With r2SCAN meta-GGA, we obtain for Ge2RuO6 in Pbcn a magnetic moment of 0.00 μB per formula unit. With r2SCAN meta-GGA, we obtain for LuTiSi in P4/nmm a total spin moment of 0.50 μB/formula unit. With r²SCAN+U, we obtain for CoFeIn2GaO7 in P6_3mc a total magnetic moment per formula unit of 0.00 μB. With r2SCAN meta-GGA, we obtain for Ti5O2 in C2/c a magnetic moment per formula unit of 0.00 μB. Calculations on BeSO4 in I-4 with HSE06 hybrid DFT yield a total spin moment of 0.00 μB/formula unit. Calculations on BaHgO2 in Pnnm with HSEsol yield a total spin moment of 0.00 μB/formula unit. Calculations on LaFeS3 in R3m with LAK yield a total spin moment of 0.00 μB per formula unit. With r²SCANh, we obtain for RbLaF4 in P4/mmm a magnetic moment per formula unit of 0.00 μB. With r2SCAN meta-GGA, we obtain for Nb5Pd4P4 in I4/m a total spin moment of 0.00 μB per formula unit. Calculations on Co8N in Fm-3m with HSE06 hybrid DFT yield a magnetic moment of 13.89 μB per formula unit. Calculations on TiGeMoS4 in P3m1 with r²SCAN+rVV10 (remark: the magnetic order is undecided) yield a net magnetic moment of 0.62 μB per formula unit. Calculations on C18H22CuN4O8 in P-1 with r²SCAN+rVV10 yield a net magnetic moment of 1.00 μB per formula unit. With r²SCAN+U, we obtain for Ga2Mo4O9 in P-3c1 a total magnetic moment of 0.00 μB per formula unit. Calculations on Fe4O6·3H2O in P1 with r²SCAN+rVV10 yield a net magnetic moment of 0.00 μB per formula unit. With r²SCAN+rVV10, we obtain for BaCd2Bi2 in P-3m1 a magnetic moment of 0.00 μB/formula unit. Calculations on BaAg2SiO4 in I222 with r2SCAN meta-GGA yield a net moment of 0.00 μB/formula unit. With r2SCAN meta-GGA, we obtain for CsGd2Ag3Te5 in Cmcm a net moment of 0.00 μB/formula unit. With r2SCAN meta-GGA, we obtain for K4SrNp3O12 in Im-3m a net moment per formula unit of 0.00 μB. With r2SCAN meta-GGA, we obtain for CsTi2Ru4As2 in I4/mmm a net moment of 0.00 μB/formula unit. Calculations on MoFeB in P-62m with DFT (PBEsol) (remark: another spin order may be lower) yield a total magnetic moment of 1.24 μB per formula unit. With r2SCAN meta-GGA, we obtain for TiCu3Au2 in Cmce a total magnetic moment of 0.00 μB/formula unit. With r²SCANh, we obtain for K3In2Te4 in Pnnm a net magnetic moment of 0.00 μB/formula unit. With r²SCANh, we obtain for MgWO4 in C2 a magnetic moment per formula unit of 0.00 μB. Calculations on Sr2Pd2Bi3 in C2/m with r²SCAN+rVV10 yield a net moment of 0.00 μB/formula unit.